Computed values

- B2 Ir3 Y1 (P6/mmm): r2SCAN mass-specific heat capacity at 300 K 0.195 J/(g K), electronic heat capacity 1.2 J/(mol K)
- CoPdO2 delafossite: r²SCAN+U mass-specific heat capacity at 300 K 0.359 J/(g K), electronic heat capacity 0.4 J/(mol K)
- L10 FePd (P4/mmm): r2SCAN mass-specific heat capacity at 300 K 0.307 J/(g K), electronic heat capacity 0.8 J/(mol K)
- orthorhombic Ag3Sn: r2SCAN mass-specific heat capacity at 300 K 0.237 J/(g K), electronic heat capacity 0.8 J/(mol K)
- Se4 V5 (C2/m): r2SCAN mass-specific heat capacity at 300 K 0.372 J/(g K), electronic heat capacity 0.9 J/(mol K)
- tetragonal WSi2 (I4/mmm): r2SCAN mass-specific heat capacity at 300 K 0.269 J/(g K), electronic heat capacity 0.3 J/(mol K)
- P2 Pd2 Sr1 (I4/mmm): r2SCAN mass-specific heat capacity at 300 K 0.342 J/(g K), electronic heat capacity 1.5 J/(mol K)
- rhombohedral LaNiO3: r²SCAN+U mass-specific heat capacity at 300 K 0.431 J/(g K), electronic heat capacity 0.5 J/(mol K)
- Cr1 Ge1 (P213): r2SCAN mass-specific heat capacity at 300 K 0.395 J/(g K), electronic heat capacity 0.6 J/(mol K)
- H-phase Ti2AlC: r2SCAN mass-specific heat capacity at 300 K 0.590 J/(g K), electronic heat capacity 0.8 J/(mol K)
- Y6Pt13Al4 (Im-3m): r2SCAN mass-specific heat capacity at 300 K 0.176 J/(g K), electronic heat capacity 5 J/(mol K)
- Sb4 Te3 (R-3m): r²SCAN+rVV10 mass-specific heat capacity at 300 K 0.200 J/(g K), electronic heat capacity 0.7 J/(mol K)
- N1 W2 (P63/mmc): r2SCAN mass-specific heat capacity at 300 K 0.168 J/(g K), electronic heat capacity 1.2 J/(mol K)
- ZrRhP (Pnma): r2SCAN mass-specific heat capacity at 300 K 0.307 J/(g K), electronic heat capacity 0.3 J/(mol K)
- O8 Ru3 Ti1 (Immm): r2SCAN mass-specific heat capacity at 300 K 0.471 J/(g K), electronic heat capacity 2 J/(mol K)
- FeB-type HfSi: r2SCAN mass-specific heat capacity at 300 K 0.217 J/(g K), electronic heat capacity 0.4 J/(mol K)
- V3GeC (Cmcm): r2SCAN mass-specific heat capacity at 300 K 0.442 J/(g K), electronic heat capacity 2.0 J/(mol K)
- pyrochlore Gd2Ru2O7: r2SCAN mass-specific heat capacity at 300 K 0.349 J/(g K), electronic heat capacity 1 J/(mol K)
- CrB-type CaSi (Cmcm): r2SCAN mass-specific heat capacity at 300 K 0.687 J/(g K), electronic heat capacity 0.6 J/(mol K)
- Ga-I: r2SCAN mass-specific heat capacity at 300 K 0.355 J/(g K), electronic heat capacity 0.1 J/(mol K)
- Ta1 W7 (Im-3m): r2SCAN mass-specific heat capacity at 300 K 0.131 J/(g K), electronic heat capacity 1.6 J/(mol K)
- Ta (P-421m): r2SCAN mass-specific heat capacity at 300 K 0.137 J/(g K), electronic heat capacity 0.5 J/(mol K)
- Hf1 N1 Ti2 (Cmmm): r2SCAN mass-specific heat capacity at 300 K 0.293 J/(g K), electronic heat capacity 1.2 J/(mol K)
- In1 N2 Sc3 (P63/mmc): r2SCAN mass-specific heat capacity at 300 K 0.455 J/(g K), electronic heat capacity 1.2 J/(mol K)